DFT-r2SCAN predicts that Bi3Ni [No. 62] has a unit cell volume of 441.6 Å³ and a number of formula units Z of 4.
r2SCAN+U gives CrLaBa2O6 [No. 12] a unit cell volume (20 atoms) of 300.2 Å³.